Calculated properties

Calculations on a configurationally random alloy of IrAs₁.₅Sb₁.₅ [Im3̄, no. 204] with DFT-r2SCAN yield a mixing energy of 62.3 meV atom⁻¹, a solid-solution interaction parameter W of 0.332 eV per shared site, a calculated density of 9.06 g/cm³ and a relative volume deviation from Vegard's law of 0.6 %.